Computed values

Compound, Symmetry, Method, Formation energy per atom [eV per atom]
BeAlB, F-43m, DFT-r2SCAN, -0.09
SiTeS, P21/c, r2SCAN+D4, -0.40
orthorhombic SbPO4 (antimony phosphate), Fddd, DFT-r2SCAN, -1.98
trigonal Tl4MnS3, P-3m1, DFT-r2SCAN, -0.57